[r2SCAN+rVV10] R-3 NaBiO3(0001) on R-3c Cr2O3(01-12): work of separation = 1.06 J/m², shortest distance across = 1.84 Å, interface dipole = -1.53 eV
[r2SCAN+rVV10] P-4m2 InGaSb2 (100) [zincblende (110)] on I-42d CuGaS2 (110): work of separation = 0.57 J/m², shortest distance across = 2.57 Å, interface dipole = -0.67 eV
[r2SCAN+rVV10] Pnma SrGd2O4 (001) on F-43m InP (110): work of separation = 0.841 J/m², shortest distance across = 2.07 Å, interface dipole = -1.05 eV
[r2SCAN+rVV10] P63/mmc Os(10-10) on P63mc CdSe(10-10) (remark: this method failed a lab check: work of separation): work of separation = 1.87 J/m²
[r2SCAN+rVV10] Cr(110) on MoC(10−10) (tungsten carbide structure): work of separation = 5.40 J/m², work of adhesion (at most twice the metal's surface energy) = 5.40 J/m², contact angle = 43.6 degrees, spacing = 1.56 Å
[r2SCAN+rVV10] P3121 AlPO4 (10-10) on Pbcm TlF (100): work of separation = 0.15 J/m², shortest distance across = 3.01 Å, interface dipole = 0.05 eV
[r2SCAN+rVV10] P63/mmc C (0001) on Fm-3m RbH (100) (remark: this method failed a lab check: work of separation): work of separation = 0.24 J/m²
[r2SCAN+rVV10] P63/mmc LaSeF (10-12) on I-42d AgGaSe2 (110): work of separation = 0.807 J/m², shortest distance across = 2.44 Å, interface dipole = -1.53 eV
[r2SCAN+rVV10] I4/mmm Ba4Sb2O (101) on Fm-3m KI (100): work of separation = 0.406 J/m², shortest distance across = 2.85 Å, interface dipole = -0.976 eV
[r2SCAN+rVV10] Pnma SrH2 (011) on Pmn21 Cu2CdSiSe4 (010): work of separation = 0.990 J/m², shortest distance across = 1.56 Å, interface dipole = -0.681 eV
[r2SCAN+rVV10] I41/amd LuPO4 (110) on P4mm BaTiO3 (100): work of separation = 0.900 J/m², shortest distance across = 2.08 Å, interface dipole = 0.597 eV
[r2SCAN+rVV10] Pmc21 AlInN2(010) [wurtzite (10-10)] on P2/c YTaO4(001): work of separation = 1.52 J/m², shortest distance across = 2.14 Å, interface dipole = -0.257 eV
[r2SCAN+rVV10] Hf-terminated orthorhombic perovskite-type SrHfO3 (010)/V (110) interface (remark: this method failed a lab check: a work of adhesion's change between two substrates): work of separation = 2.04 J/m², work of adhesion (at most twice the metal's surface energy) = 2.04 J/m², contact angle = 108 degrees
[r2SCAN+rVV10] B-terminated aluminium diboride-type ScB2 (11−21)/Ru (0001) interface: work of separation = 5.02 J/m², work of adhesion (at most twice the metal's surface energy) = 5.02 J/m², contact angle = 57 degrees, spacing = 1.48 Å
[r2SCAN+rVV10] P6/mmm YSi2 (11-20) on Pca21 ZrO2 (110), fit 3 (remark: this method failed a lab check: work of separation): work of separation = 1.53 J/m²
[r2SCAN+rVV10] Fm-3m ScSe (100) on I4/mmm Sr2TiO4 (001), fit 2 (remark: this method failed a lab check: work of separation): work of separation = 0.851 J/m²
[r2SCAN+rVV10] Fm-3m Ni (100) on Fd-3m Ge (100) (remark: this method failed a lab check: work of separation): work of separation = 2.94 J/m²
[r2SCAN+rVV10] R3m Sb2TeSe2 (0001) on Fm-3m SrO (100): work of separation = 0.34 J/m², shortest distance across = 3.50 Å, interface dipole = 0.48 eV
[r2SCAN+rVV10] Fm-3m Rb2O(100) on Cm AlGa3N4(010) [wurtzite (11-20)]: work of separation = 0.33 J/m², shortest distance across = 3.02 Å, interface dipole = -1.89 eV
[r2SCAN+rVV10] Pm-3m BaZrO3(100) on I4/mmm Ba2ZnN2(001): work of separation = 2.95 J/m², shortest distance across = 2.18 Å, interface dipole = 2.55 eV
[r2SCAN+rVV10] I-42d ZnCN2 (110) on P21/c La2SiO5 (100): work of separation = 0.87 J/m², shortest distance across = 1.93 Å, interface dipole = 1.81 eV
[r2SCAN+rVV10] R-3m CdCl2(0001) on P-3m1 SnSe2(0001): work of separation = 0.232 J/m², shortest distance across = 3.79 Å, interface dipole = -0.0409 eV
[r2SCAN+rVV10] Fm-3m VN (100) on P4/mmm Ba2Nb5O9 (001): work of separation = 2.27 J/m², shortest distance across = 2.14 Å, contact potential = 0.626 eV
[r2SCAN+rVV10] P42/mnm MoO2 (001) on R-3m NaYS2 (10-14) (remark: this method failed a lab check: work of separation): work of separation = 0.89 J/m²
[r2SCAN+rVV10] Pm-3m Sc3InN (110) on R-3m RbDyO2 (10-14) (remark: this method failed a lab check: work of separation): work of separation = 1.19 J/m²
[r2SCAN+rVV10] Fd-3m Lu2Ti2O7(110) on Pbam Pb3O4(100): work of separation = 0.966 J/m², shortest distance across = 2.05 Å, interface dipole = -0.0642 eV
[r2SCAN+rVV10] Pnma GeS (001) on Fd-3m Ca2Ta2O7 (110): work of separation = 0.78 J/m², shortest distance across = 1.80 Å, interface dipole = 0.58 eV
[r2SCAN+rVV10] Fm-3m NaBr (100) on P-3m1 CaMg2Sb2 (0001): work of separation = 0.410 J/m², shortest distance across = 2.75 Å, interface dipole = -0.912 eV
[r2SCAN+rVV10] fluorite-type BaF2 (110)/Sb (0001) interface (remark: this method failed a lab check: a work of adhesion's change between two substrates): work of separation = 0.19 J/m², work of adhesion (at most twice the metal's surface energy) = 0.19 J/m², contact angle = 112 degrees
[r2SCAN+rVV10] P-6m2 TaN (10-11) on I-42d AgInS2 (110) (remark: this method failed a lab check: work of separation): work of separation = 3.02 J/m²
[r2SCAN+rVV10] Sb(0001) on Li2O(111) (antifluorite structure) (remark: this method failed a lab check: a work of adhesion's change between two substrates): work of separation = 0.280 J/m², work of adhesion (at most twice the metal's surface energy) = 0.280 J/m², contact angle = 93.9 degrees
[r2SCAN+rVV10] P3121 Se (10-10) on Fm-3m NaH (100): work of separation = 0.259 J/m², shortest distance across = 2.69 Å, interface dipole = 0.573 eV